Simulation summary

Cr2EuO4 in P2/c, monoclinic; r2SCAN+U; magnetic moment 7.0 μB/formula unit
Fe3CoB2 in Fmm2, orthorhombic; PBEsol; total magnetic moment 6.54 μB per formula unit
Ga2YLaO6 in I4_1/a, tetragonal; r2SCAN; net moment per formula unit 0.00 μB
ZnZr2N in Cmcm, orthorhombic; r2SCAN; total magnetic moment 0.00 μB per formula unit
Na4Li2MnCl8 in I4/mmm; PBE (remark: another spin order may be lower); magnetic moment 5.00 μB per formula unit
TiLa3O6 in P-62m, hexagonal; LAK (remark: another spin order may be lower); total magnetic moment 0.72 μB per formula unit
Pr3O4I in Cmcm; r2SCAN (remark: 4f moments left out); net moment m per formula unit 0.00 μB
NbLi3O4 in Pmmn, orthorhombic; HSE06; net moment 0.00 μB/formula unit
RuW in Pm-3m, cubic; PBEsol (remark: another spin order may be lower); net magnetic moment 0.54 μB/formula unit
Cu2MnB4 in Immm, orthorhombic; SCAN+rVV10 (remark: another spin order may be lower); magnetic moment 2.88 μB per formula unit
LuB12H12 in C2/c; r2SCAN; total spin moment 0.00 μB per formula unit
WBeO4 in I4_1/a, tetragonal; r2SCAN+U; net magnetic moment 0.00 μB per formula unit
Bi7La7CaTeO32 in P1, triclinic; r2SCAN; net moment per formula unit 0.00 μB
Hf2Mo2N in P4/mmm; r2SCAN (remark: the magnetic order is undecided); total magnetic moment 0.16 μB per formula unit
Sc2AsP in I41/amd; r2SCAN; net moment 0.00 μB/formula unit
CrCsTe2 in R3m, rhombohedral; SCAN (remark: other calculations of this phase find no net moment); magnetic moment 3.0 μB/formula unit